Calculated properties

compound & symmetry & functional & remark & result \\
\hline
chromium ruthenium silicide (CrRu$_{5}$Si$_{4}$) & P4/mmm & DFT-LDA & not the ground state & M$_{tot}$ per f.u. 0.00 Bohr magnetons \\
Cu6PaO8Cl & Fm-3m & r2SCAN meta-GGA & - & net magnetic moment 0.00 μB per formula unit \\